PBE+U predicts that Cr1 Mn1 Na2 O4 (No. 15) has a conventional cell volume of 345.9 Å³, a number of atoms in the cell of 32 and a volume per atom of 10.81 Å³.
r²SCAN predicts that Mg1 Rh1 Zr1 (No. 129) has a conventional cell volume (6 atoms) of 109.1 Å³.
r²SCAN predicts that B2 Ni2 W1 (No. 65) has a conventional cell volume of 94.50 Å³ and a number of atoms in the cell of 10.
r²SCAN predicts that Cd4 S3 Te1 (No. 8) has a conventional cell volume of 442.2 Å³ and a number of formula units Z of 2.
GGA-PBEsol gives Zr2AgAuZn2 (P-6m2) a conventional cell volume of 103.2 Å³, a number of atoms in the cell of 6 and a volume per atom of 17.21 Å³.
vdW-DF-cx predicts that Mg3ZnO4 (P4/nmm) has a conventional cell volume (16 atoms) of 155.4 Å³.
r2SCAN+rVV10 predicts that K1 O1 Tl1 (No. 12) has a conventional cell volume of 272.4 Å³, a number of atoms in the cell of 12 and a volume per atom of 22.70 Å³.
r2SCAN+D3(BJ) gives C$_{17}$H$_{15}$PO$_4$ (No. 1) a conventional cell volume of 342.9 Å³ and a number of atoms in the cell of 37.